## NaTl2YCl6 (space group P2_1/c)
r2SCAN+rVV10 results
unit cell volume: 559.2 Å³
number of atoms in the cell: 20